PBEsol+DMFT gives Co2 Ge1 Ni2 Si1 (space group P4mm, no. 99) (on the lattice of Pt2Ni2GeSi) a Sommerfeld constant of 39.006 mJ/(mol K²).
r²SCAN predicts that LiCuZn6 (space group Pmm2) has a hull distance of 16 meV/atom, an atomisation energy per atom of 1.91 eV per atom, a total density of states (TDOS) at E_F of 0.21 per eV per atom, a Sommerfeld parameter γ from the bare DOS at E_F of 4.00 mJ/(mol K²) and a mass per unit volume of 7.16 g/cm3.